Computed values

Compound; Symmetry; Method; Remark; Result
Zr2N2S; P63/mmc, no. 194; r2SCAN; -; "cell volume V 145.8 Å³; number of formula units Z 2"
InGaAl2O6; Cm; PBEsol; -; "cell volume V 215.1 Å³; number of formula units Z 2; volume per atom 10.75 Å³"
Gd3NiSn2; Pnma, no. 62; PBE+U; -; "cell volume V 634.3 Å³; number of formula units Z 4"
Al3In3P5As; P1; PET-OMAD-S (machine-learned potential); -; cell volume V (Z = 1) 277.9 Å³
Zr5Ta3N4; P4/mmm, no. 123; r2SCAN; -; cell volume V (Z = 1) 177.2 Å³
Ti2ZrC; P63/mmc, no. 194; r2SCAN; -; "cell volume V 125.0 Å³; number of formula units Z 2"
CuPt-ordered InGaP2; R3m, no. 160; PBE; -; "cell volume V (hexagonal axes) 283.5 Å³; number of formula units Z 3"
AgSn; Pm-3m, no. 221; PBEsol; -; cell volume V (2 atoms) 42.53 Å³
C24H14N2O2Se2; P21/c; r2SCAN+D3(BJ); -; "cell volume V 905.4 Å³; number of formula units Z 2"
Mn15Si26; I-42d, no. 122; PBE; -; "cell volume V 1961 Å³; number of atoms in the cell 164; volume per atom 11.96 Å³"
Dy4Cu3Ga; R-3m, no. 166; r2SCAN; -; "cell volume V (hexagonal axes) 501.6 Å³; number of atoms in the cell 24"
GaSbSeTe2; C2/m, no. 12; r2SCAN+D3(BJ); -; "cell volume V 620.2 Å³; number of formula units Z 4; volume per atom 31.01 Å³"
LiTl2CrCl6; P-3m1; r2SCAN+U; -; "cell volume V 249.9 Å³; number of atoms in the cell 10"
BN (boron nitride); P-6m2, no. 187; rVV10; -; cell volume V (4 atoms) 36.07 Å³
Y6CrGe; C2/m; r2SCAN; -; "cell volume V (64 atoms) 1843 Å³; volume per atom 28.79 Å³"
Mn3O2F2; Imma; r2SCAN+U; -; cell volume V (28 atoms) 360.1 Å³
ScB2YN4; Pmm2, no. 25; SOGGA; -; cell volume V (Z = 1) 81.01 Å³
Eu2OI2; Ibam, no. 72; r2SCAN; -; "cell volume V (20 atoms) 615.6 Å³; volume per atom 30.78 Å³"
As3Te2Se; P-3m1; r2SCAN+D4; -; "cell volume V 305.6 Å³; number of formula units Z 2"
fluorite-type cobalt disilicide; Fm-3m, no. 225; LDA; -; "cell volume V 147.8 Å³; number of formula units Z 4"
Li2BaS2; P-3m1, no. 164; PBEsol; -; cell volume V (Z = 1) 110.3 Å³
Zr2CoCu; Pm, no. 6; EAM (force field); doubtful: it relaxed to a cell whose proportions differ from the given one's by over 8%; cell volume V (Z = 1) 64.93 Å³
Ca2NiWO6; P21/c, no. 14; r2SCAN; -; "cell volume V (20 atoms) 228.2 Å³; volume per atom 11.41 Å³"
GaSc3O6; R3, no. 146; PBEsol; -; "cell volume V (hexagonal axes) 333.2 Å³; number of formula units Z 3; volume per atom 11.11 Å³"